Calculations on Sc8C3O4N [R-3m] with r2SCAN yield a shortest Sc–C bond length of 2.23 Å, a shortest Sc–N bond length of 2.24 Å and a shortest Sc–O bond length of 2.30 Å.
With r2SCAN, we obtain for Sc$_{4}$Ir$_{2}$In$_{5}$ [P2/m, No. 10] a shortest Sc–Ir bond length of 2.64 Å, a shortest Ir–In bond length of 2.84 Å and a shortest In–In bond length of 2.99 Å.
Calculations on YNiCu$_{3}$ [Cmcm, No. 63] with r2SCAN yield a shortest Cu–Cu bond length of 2.40 Å, a shortest Ni–Ni bond length of 2.40 Å and a shortest Y–Cu bond length of 2.80 Å.
Calculations on La$_{3}$FeGe$_{2}$ [Pnma, No. 62] with r2SCAN yield a shortest Fe–Ge bond length of 2.54 Å, a shortest La–Fe bond length of 3.04 Å and a shortest La–Ge bond length of 3.12 Å.
With r2SCAN, we obtain for CuP$_{2}$O$_{6}$ [C2/c, No. 15] a shortest P–O bond length of 1.47 Å and a shortest Cu–O bond length of 1.92 Å.
Calculations on Ca$_{2}$Ni$_{2}$Ga$_{3}$ [C2/m, No. 12] with r2SCAN yield a shortest Ni–Ga bond length of 2.40 Å and a shortest Ca–Ni bond length of 2.83 Å.
Calculations on LiInTeSe [Cc, No. 9] with r2SCAN+rVV10 yield a shortest Li–Se bond length of 2.53 Å, a shortest In–Se bond length of 2.61 Å and a shortest Li–Te bond length of 2.75 Å.
With r2SCAN, we obtain for MgMn6GaGe5 [Cm] a shortest Mn–Ge bond length of 2.50 Å, a shortest Ga–Ge bond length of 2.59 Å and a shortest Mg–Ga bond length of 2.72 Å.
Calculations on Rb$_{2}$SiTe$_{2}$S [P$\bar{1}$, No. 2] with r2SCAN+rVV10 yield a shortest Si–S bond length of 2.20 Å, a shortest Si–Te bond length of 2.45 Å and a shortest Rb–S bond length of 3.57 Å.
Calculations on tetragonal perovskite CsPbIBr$_{2}$ [P4/mbm, No. 127] with r2SCAN+rVV10 yield a shortest Pb–Br bond length of 2.98 Å, a shortest Pb–I bond length of 3.18 Å and a shortest Cs–Br bond length of 3.76 Å.
Calculations on Sc$_{4}$AuC$_{2}$Bi [P$\bar{6}$m2, No. 187] with r2SCAN yield a shortest Sc–C bond length of 2.28 Å, a shortest Sc–Au bond length of 2.88 Å and a shortest Sc–Bi bond length of 3.21 Å.
With r2SCAN, we obtain for Y$_{8}$RhGa$_{3}$ [P6$_{3}$mc, No. 186] a shortest Y–Rh bond length of 2.75 Å and a shortest Y–Ga bond length of 2.94 Å.
With r2SCAN, we obtain for Na$_{3}$TlF$_{6}$ [R$\bar{3}$, No. 148] a shortest Tl–F bond length of 2.17 Å and a shortest Na–F bond length of 2.23 Å.
Calculations on Sc$_{5}$AlSn$_{3}$ [P6$_{3}$/mcm, No. 193] with r2SCAN yield a shortest Sc–Al bond length of 2.79 Å, a shortest Sc–Sn bond length of 2.95 Å and a shortest Sc–Sc bond length of 3.05 Å.
With r2SCAN+rVV10, we obtain for UPb2Na2S6 [C2/m] a shortest U–S bond length of 2.53 Å, a shortest Pb–S bond length of 2.86 Å and a shortest Na–S bond length of 2.88 Å.
With r2SCAN+U+rVV10, we obtain for (NH3OH)2TiF6·2H2O [P21/c] a shortest H–O bond length of 0.98 Å, a shortest N–H bond length of 1.03 Å, a shortest H–F bond length of 1.70 Å and a shortest Ti–F bond length of 1.86 Å.